Compound & Symmetry & Case & Method & Remark & Result \\
\hline
BaPt2BiSb & P21/m & - & mBEEF & doubtful: it includes the strain energy of another functional's geometry & formation enthalpy -0.9 eV/atom \\
TiNi4Rh & P6/mmm & - & r²SCAN & - & Im ε_inter at ħω = 0.5 eV 53; Im ε_inter at ħω = 0.75 eV 50; Im ε_inter at ħω = 1 eV 55; Im ε_inter at ħω = 1.25 eV 52; Im ε_inter at ħω = 1.5 eV 46; Im ε_inter at ħω = 2 eV 39 \\
Al2SbO6 & P42/mnm & - & r²SCAN & - & dip position in the reflection spectrum 510 nm; reflectance at the dip 4 % \\
HgSb4Te7 & P-3m1 & (0001) surface plane & r2SCAN+rVV10 & - & surface energy σ 0.2 J/m^2 \\
Li2TcGaH6 & Cm & - & r²SCAN & - & effective hole mass along the crystallographic c axis 0.44 m0; effective hole mass parallel to b 4.0 m0; hole effective mass perpendicular to the bc plane 9.6 m0 \\
Cm2PoS2 & P-3m1 & - & r2SCAN+rVV10 & - & VB1–VB2 splitting in the spin channel of the VBM 0.00 eV \\
MoO3 & P63 & - & r²SCAN & - & largest linear electro-optic coefficient 23.0 pm/V; largest EO figure of merit n³r 288 pm/V; largest n³r divided by the dielectric constant along the field 21.2 pm/V \\
hexagonal Laves phase GdRu2 & - & - & RPBE & - & cell volume per atom 18 Å³ per atom \\